DFT results

Q: What does r²SCAN give for Ga1 Sn3 V12 (space group Pmmm, no. 47)?
A: The cell volume is 245.0 Å³, the number of formula units Z is 1 and the volume per atom is 15.31 Å³.

Task: estimate the PBEsol result for Ga1 Ge1 (space group F-43m, no. 216).
Answer: cell volume 184.8 Å³ and number of atoms in the cell 8

Task: estimate the SevenNet-l3i5 (machine-learned potential) result for Al3 Ir1 Ta2 (space group P6$_{3}$/mmc, no. 194).
Answer: unit cell volume (Z = 2) 186.9 Å³

Task: estimate the r²SCAN result for Cu3 N4 S4 Zr4 (space group R-3m, no. 166).
Answer: unit cell volume (hexagonal axes) 1336 Å³, number of formula units Z 6 and volume per atom 14.85 Å³

Task: estimate the r²SCAN result for Nb1 O4 V1 (space group Pmma, no. 51).
Answer: unit-cell volume (12 atoms) 211.6 Å³ and volume per atom 17.63 Å³

Task: estimate the PBE result for Mo1 O12 Re3 (space group P4/mmm, no. 123).
Answer: volume of the unit cell (Z = 1) 216.8 Å³ and volume per atom 13.55 Å³

Task: estimate the WC result for MgMn2C (space group R3m).
Answer: unit cell volume (hexagonal axes, Z = 3) 144.9 Å³

Q: What does r²SCAN give for Ag2 Cs1 Ga1 Rb2 S3 Se1 (space group P2$_{1}$/c, no. 14)?
A: The cell volume V (Z = 4) is 1293 Å³.